Crystal, Space group, System, Theory, Remark, Result
LaAg2F8, I422, -, r²SCAN, -, Curie temperature TC 20 K; TMF 25 K; θCW 25 K; magnon bandwidth W 47 meV
cation-ordered orthorhombic ZnTiN2, -, conduction electrons, HSE06+SOC, -, absolute Seebeck coefficient S(T = 600 K) at doping level N = 1e+18 cm⁻³ -646 μV K⁻¹; absolute Seebeck coefficient S(T = 600 K) at doping level N = 1e+19 cm⁻³ -449 μV K⁻¹; absolute Seebeck coefficient S(T = 600 K) at doping level N = 1e+20 cm⁻³ -256 μV K⁻¹; absolute Seebeck coefficient S(T = 600 K) at doping level N = 1e+21 cm⁻³ -102 μV K⁻¹
monoclinic ZrO2, -, (La_Zr–F_O) defect complex, HSE06, -, binding energy for (F_O–La_Zr)^{+1} formed from F_O^{+1} + La_Zr^{0} (> 0 is attractive) 0.26 eV; binding energy for (F_O–La_Zr)^{0} formed from F_O^{+1} + La_Zr^{-1} (> 0 is attractive) 0.47 eV
R-3m BaNiF6(10-10) on P21/c LaVO4(001), -, -, r2SCAN+rVV10, -, work of separation W_sep 0.817 J m⁻²; shortest interatomic distance across the interface 2.63 Å; interfacial dipole -0.0559 eV
Ag2FeAlO4, P-3m1, at 600 kelvin, r2SCAN+U, -, κph ∥ a 11 W m⁻¹ K⁻¹; b-direction phonon thermal conductivity kph 11 W m⁻¹ K⁻¹; κ_lat (c axis) 11 W m⁻¹ K⁻¹
ScZnGe2, I4/mmm, -, r²SCAN, -, average volume per atom 17.2 Å³/atom
Hf3MnAl3Si2, P-62m, -, r²SCAN, -, Mn–Al nearest-neighbor distance 2.51 Å; Al–Si nearest-neighbor distance 2.56 Å; Hf–Mn nearest-neighbor distance 2.71 Å
Ag2S, P2_12_12_1, -, r2SCAN+SOC, "The undoped crystal's own electrons and holes change the coefficient by 10 μV/K or more up to 10²⁰ per cm³ at 300 K, up to 10²⁰ at 600 K and up to 10²⁰ at 900 K, and the second set's often at heavier doping and lower temperature too. Those values, of which some even have their sign reversed, hang on the overlap, and on giving electrons and holes the same relaxation time. r2SCAN can close a real gap. HSE06 gives these bands a gap of 0.11 eV", a-axis electrical conductivity per relaxation time σ/τ of the undoped material at room temperature 1.5 ×10¹⁸ per Ω m s; a-axis electrical conductivity per relaxation time σ/τ of the undoped material at 600 K 3.7 ×10¹⁸ per Ω m s; a-axis electrical conductivity per relaxation time σ/τ of the undoped material at 900 K 6.5 ×10¹⁸ per Ω m s; ratio of b-axis electrical conductivity to relaxation time at room temperature without doping 1.4 ×10¹⁸ per Ω m s; ratio of b-axis electrical conductivity to relaxation time at 600 K without doping 3.8 ×10¹⁸ per Ω m s; ratio of b-axis electrical conductivity to relaxation time at 900 K without doping 6.9 ×10¹⁸ per Ω m s